L12 NbRh3 | PBEsol | volume of the conventional unit cell: 56.87 Å³ | number of atoms in the cell: 4
Ge1 Sn7 (P-43m) | PBE | unit cell volume: 281.5 Å³ | number of formula units Z: 1 | volume per atom: 35.19 Å³
O8 Ta1 Ti1 V2 (Pm) | PBEsol | unit cell volume (Z = 1): 126.1 Å³ | volume per atom: 10.51 Å³
DyNi2Si2 (I4/mmm) | PBEsol | volume of the unit cell (10 atoms): 145.0 Å³ | volume per atom: 14.50 Å³
Ir1 Pt1 W2 (Pmm2) | PBE | unit cell volume (4 atoms): 61.31 Å³
I4 Li1 Pt1 (P2_1/c) | r2SCAN+rVV10 | conventional cell volume: 374.5 Å³ | number of atoms in the cell: 12
AlB2-type tungsten diboride | HSE06 | conventional cell volume (3 atoms): 26.03 Å³ | volume per atom: 8.677 Å³
O6 Ru2 Sr1 (P-31m) | MACE-MPA-0 (machine-learned potential) | unit cell volume: 130.9 Å³ | number of atoms in the cell: 9
As7 C8 Sb1 Ta16 (P-6m2) | r2SCAN | unit cell volume: 460.8 Å³ | number of atoms in the cell: 32
Bi1 Hf2 Lu1 Pt3 Sn2 (Imm2) | r2SCAN | cell volume V (18 atoms): 399.8 Å³
Bi1 Hf2 Na1 O6 (Amm2) | SevenNet-l3i5 (machine-learned potential) | unit cell volume (20 atoms): 284.5 Å³
Ba2 Ni1 Pt2 (P-3m1) | HISS | unit-cell volume: 160.0 Å³ | number of atoms in the cell: 5